{"compound": "CoCuF5", "space_group": "Immm, No. 71", "method": "r2SCAN+U", "unit-cell volume [Å³]": 181.7, "number of atoms in the cell": 14}
{"compound": "AlN4ScY2", "space_group": "R3m, No. 160", "method": "PET-OMat-S+D3(BJ) (machine-learned potential)", "volume of the conventional unit cell (hexagonal axes) [Å³]": 288.5, "number of formula units Z": 3}
{"compound": "Ba2Bi2O2Te2S", "space_group": "C2/m", "method": "DFT-r2SCAN", "conventional cell volume [Å³]": 515.4, "number of atoms in the cell": 18, "volume per atom [Å³]": 28.63}
{"compound": "BaEu4Y", "space_group": "P4/mmm, No. 123", "method": "DFT-r2SCAN", "remark": "doubtful: it relaxed to a cell whose proportions differ from the given one's by over 8%", "cell volume V (Z = 1) [Å³]": 268.9}
{"compound": "CsI3", "space_group": "R-3m, No. 166", "method": "r2SCAN+rVV10+SOC", "cell volume V (hexagonal axes) [Å³]": 546.2, "number of atoms in the cell": 12}
{"compound": "BeMnSi", "space_group": "P4/nmm, No. 129", "method": "DFT-r2SCAN", "cell volume [Å³]": 67.08, "number of atoms in the cell": 6, "volume per atom [Å³]": 11.18}
{"compound": "ordered Sn0.5Si0.5O2", "space_group": "I4_1/amd, No. 141", "method": "SevenNet-0 (machine-learned potential)", "unit cell volume (24 atoms) [Å³]": 265.8}
{"compound": "Ba4Bi3", "space_group": "I-43d, No. 220", "method": "DFT-r2SCAN", "unit cell volume [Å³]": 1214, "number of formula units Z": 4, "volume per atom [Å³]": 43.37}
{"compound": "PbSSeZn", "space_group": "Pmm2, No. 25", "method": "MACE-MPA-0 (machine-learned potential)", "volume of the conventional unit cell [Å³]": 107.2, "number of atoms in the cell": 4, "volume per atom [Å³]": 26.81}
{"compound": "Al3Co4Mo", "space_group": "P4/mmm, No. 123", "method": "r2SCAN+rVV10", "cell volume V [Å³]": 95.72, "number of atoms in the cell": 8, "volume per atom [Å³]": 11.96}
{"compound": "Ir3Nb", "space_group": "P6_3/mmc, No. 194", "method": "BEEF-vdW", "conventional cell volume (Z = 2) [Å³]": 121.4}
{"compound": "AlBP2", "space_group": "Pmc2_1, No. 26", "method": "DFT-r2SCAN", "unit-cell volume [Å³]": 126.4, "number of atoms in the cell": 8, "volume per atom [Å³]": 15.81}
{"compound": "BInNP", "space_group": "P3m1, No. 156", "method": "SevenNet-0 (machine-learned potential)", "unit cell volume [Å³]": 56.16, "number of atoms in the cell": 4}
{"compound": "CaCdF6Tl2", "space_group": "P4/mmm, No. 123", "method": "r2SCAN+rVV10", "cell volume (20 atoms) [Å³]": 330.6}
{"compound": "AlHf2Nb", "space_group": "P4/mmm, No. 123", "method": "rev-vdW-DF2", "cell volume V (Z = 1) [Å³]": 76.19}
{"compound": "AlCuTe2", "space_group": "Pmc2_1, No. 26", "method": "DFT-HSE06", "unit cell volume [Å³]": 221.3, "number of atoms in the cell": 8, "volume per atom [Å³]": 27.66}